First-principles data

crystal, symmetry, method, remark, result
Ni5SiAs, "P4/mmm, tetragonal", PBEsol, -, unit-cell volume 80.36 Å³; number of formula units Z 1
SnHfSi2O8, Cmmm, PET-OMAD-S (machine-learned potential), -, cell volume 240.5 Å³; number of formula units Z 2
half-Heusler CdLiP, "F-43m, cubic", LDA, -, volume of the conventional unit cell 212.0 Å³; number of atoms in the cell 12
ordered Cd0.4Zn0.6S0.4Se0.6, "Imm2, orthorhombic", LDA, -, unit cell volume (20 atoms) 452.9 Å³
ordered CuBr0.25Cl0.75, "P-43m, cubic", PBEsol, -, conventional cell volume (8 atoms) 154.7 Å³; volume per atom 19.33 Å³
zinc germanium nitride (ZnGeN2), "P3m1, trigonal", PBE, -, volume of the unit cell (Z = 1) 47.95 Å³
Ca5Si2N6, C2/m, r2SCAN+rVV10, -, unit cell volume 728.5 Å³; number of atoms in the cell 52
strontium monogermanide (SrGe), "P2_1/c, monoclinic", r²SCAN, -, conventional cell volume 455.2 Å³; number of atoms in the cell 16
Cd4SSe2Te, I-42m, PET-MAD-S 1.6+D3(BJ) (machine-learned potential), -, cell volume V (16 atoms) 462.2 Å³
CoPt3 intermetallic, "Pm-3m, cubic", MS2, -, conventional cell volume (4 atoms) 56.76 Å³; volume per atom 14.19 Å³
Sr2HfSnO6 (strontium hafnium tin oxide), "P4/mmm, tetragonal", PET-MAD-S 1.6 (machine-learned potential), -, unit cell volume 136.8 Å³; number of formula units Z 1
NbLi3OCl5, "P2/m, monoclinic", r2SCAN+rVV10, -, unit-cell volume (20 atoms) 367.6 Å³
SbVO4, "I4_1/amd, tetragonal", PBEsol, -, unit-cell volume (24 atoms) 322.6 Å³
BaAl2Ge2 (barium aluminum germanide), "I4/mmm, tetragonal", PBEsol, -, cell volume 227.5 Å³; number of atoms in the cell 10
Hf2N2ICl, P21/m, r2SCAN+D4, -, unit cell volume (12 atoms) 269.9 Å³; volume per atom 22.49 Å³
Li3Fe3PtO8 (lithium iron platinum oxide), "R-3m, rhombohedral", PBEsol, not the ground state, volume of the conventional unit cell (hexagonal axes) 442.6 Å³; number of formula units Z 3; volume per atom 9.835 Å³
ordered Si6Sn0.5Ge0.5C5, "Amm2, orthorhombic", r²SCAN, -, volume of the conventional unit cell (48 atoms) 568.7 Å³
AgCu3InBi intermetallic, "P-6m2, hexagonal", PET-OMat-S (machine-learned potential), -, conventional cell volume (6 atoms) 111.0 Å³; volume per atom 18.50 Å³
Rb3CrO4, P21/m, PBE, -, volume of the conventional unit cell 336.8 Å³; number of formula units Z 2
BaCdBiF, P4/nmm, PBE, -, volume of the unit cell (8 atoms) 221.2 Å³; volume per atom 27.65 Å³
Al4GaInAs4P2, "Cm, monoclinic", r²SCAN, -, unit cell volume (Z = 2) 548.5 Å³; volume per atom 22.86 Å³
YNi2C2 (yttrium nickel carbide), "Pmc2_1, orthorhombic", r²SCAN, -, unit cell volume (Z = 4) 250.0 Å³
AlB2-type niobium diboride, -, PET-OMAD-S (machine-learned potential), -, cell volume (3 atoms) 27.33 Å³
AuGaHfO3 (gold gallium hafnium oxide), "P2_1/c, monoclinic", r²SCAN, -, conventional cell volume 940.3 Å³; number of atoms in the cell 72; volume per atom 13.06 Å³
MnCo intermetallic, "I4_1/amd, tetragonal", PBE, -, volume of the conventional unit cell 88.16 Å³; number of formula units Z 4
Ba2H2Te, P-3m1, r²SCAN, -, conventional cell volume (5 atoms) 152.6 Å³
Mg2GeSe4, "Pnma, orthorhombic", SCAN, -, conventional cell volume (Z = 4) 667.0 Å³; volume per atom 23.82 Å³
Ge2Te3, P-31m, optB86b-vdW, -, cell volume (10 atoms) 293.6 Å³
SnSi2O6, "C222, orthorhombic", rigid-ion Morse (force field), -, unit-cell volume (18 atoms) 302.5 Å³
Ca4In2Te5 (calcium indium telluride), "P-3m1, trigonal", r²SCAN, -, unit-cell volume (Z = 1) 368.0 Å³; volume per atom 33.45 Å³
Cu2CdZnO4 (copper cadmium zinc oxide), "Pm, monoclinic", PBE, -, unit cell volume 104.9 Å³; number of formula units Z 1
BaSnZr2O6 (barium tin zirconium oxide), "Pmm2, orthorhombic", PBEsol, -, conventional cell volume 145.1 Å³; number of atoms in the cell 10